LDA run on MgZn5O6 in P31m, trigonal finished: orientationally averaged effective hole mass (harmonic average) = 0.615 m0
PBEsol run on Mn2GeS4 in I-42m, tetragonal (remark: doubtful) finished: orientationally averaged effective hole mass (harmonic average) = 1.650 m0
SCAN run on Ga2Te5 in I4/m, tetragonal, +2.25% shear deformation between [001] and [100] (remark: doubtful) finished: orientationally averaged effective hole mass (harmonic average) = 0.471 m0
PBEsol run on RbNaCdO2 in C2/m, monoclinic finished: orientationally averaged effective hole mass (harmonic average) = 1.004 m0, polycrystalline shear modulus in the Voigt-Reuss-Hill approximation = 20.20 GPa, aggregate Young's modulus Y (VRH) = 51.35 GPa, Poisson's ratio from the Hill-averaged bulk and shear moduli = 0.271, longitudinal sound speed in the polycrystalline material = 3.684 km s⁻¹
r2SCAN+rVV10 run on Pb3CdSSe3 in Imm2, orthorhombic, 2D slab, layer number N = 1 finished: orientationally averaged effective hole mass (harmonic average) = 0.332 m0
r2SCAN run on ordered K2PtTe1.5Se0.5 in Cm, monoclinic, (100) biaxial strain, ε = -0.8% finished: orientationally averaged effective hole mass (harmonic average) = 1.417 m0, energy relative to the unstrained structure = 0.868 meV/atom, half-trace of the in-plane stress tensor (compression negative) = -0.535 GPa
r2SCAN run on KBa2AsO5 in Immm, orthorhombic (remark: doubtful) finished: orientationally averaged effective hole mass (harmonic average) = 2.413 m0
r2SCAN run on In5AlP6 in P-4m2, tetragonal finished: orientationally averaged effective hole mass (harmonic average) = 0.215 m0
r2SCAN+rVV10+SOC run on PbGeBr4 in P2/m, monoclinic (remark: doubtful) finished: orientationally averaged effective hole mass (harmonic average) = 1.019 m0
r2SCAN run on Y3ScBi4O12 in Pm finished: orientationally averaged effective hole mass (harmonic average) = 1.416 m0
TASK run on PbMoSe4 in I41/a, tetragonal (remark: doubtful) finished: orientationally averaged effective hole mass (harmonic average) = 0.972 m0
MS-B86bl run on MgHgZnTe3 in Imm2, orthorhombic finished: orientationally averaged effective hole mass (harmonic average) = 0.208 m0
r2SCAN run on C12H10Cl2ZnN2O4 in P-1, triclinic (remark: doubtful) finished: orientationally averaged effective hole mass (harmonic average) = 1.528 m0
r2SCAN run on Ba2Bi2O2Te3 in C2/m, monoclinic finished: orientationally averaged effective hole mass (harmonic average) = 0.338 m0
PBEsol run on Tl2CSe2S in Cc finished: orientationally averaged effective hole mass (harmonic average) = 1.103 m0, Tl2CS3–Tl2CSe3 mixing energy (C2/c endmembers as reference) = -3.560 meV/atom
HSE12 run on ThSe2Cl2 in C2/m (remark: doubtful) finished: orientationally averaged effective hole mass (harmonic average) = 1.092 m0
LDA run on Be2AuGaSe4 in I-42m, tetragonal finished: orientationally averaged effective hole mass (harmonic average) = 0.241 m0
SCAN+rVV10 run on ZrS2 in P63mc, +1% biaxial strain in the (0001) plane finished: orientationally averaged effective hole mass (harmonic average) = 0.876 m0, energy relative to the unstrained structure = 2.191 meV/atom, half-trace of the in-plane stress tensor (compression negative) = 1.571 GPa
WC run on MgHgZnS3 in P3m1 finished: orientationally averaged effective hole mass (harmonic average) = 0.341 m0
r2SCAN run on CsAgAu2Se2 in C2/m, monoclinic finished: orientationally averaged effective hole mass (harmonic average) = 0.490 m0
r2SCAN+D3(BJ) run on α-CF4 in C2/c, at 0.5 GPa (remark: doubtful: two programs disagree under rVV10) finished: orientationally averaged effective hole mass (harmonic average) = 7.525 m0
rVV10 run on C7H5Br2NO2 in P-1, triclinic, uniaxially strained by -3% along [001], zero transverse strain finished: orientationally averaged effective hole mass (harmonic average) = 2.685 m0, energy relative to the unstrained structure = 0.791 meV/atom, uniaxial stress σ (positive in tension) = -0.752 GPa
rVV10 run on C10H8N2S2 in P21/c, monoclinic, P = 1.5 GPa finished: orientationally averaged effective hole mass (harmonic average) = 1.100 m0
PBEsol run on LiBaScP2 in I-4m2, tetragonal finished: orientationally averaged effective hole mass (harmonic average) = 0.609 m0, polycrystalline shear modulus in the Voigt-Reuss-Hill approximation = 28.22 GPa, aggregate Young's modulus Y (VRH) = 70.98 GPa, second-order elastic constant C11 = 104.4 GPa, second-order elastic constant C12 = 20.89 GPa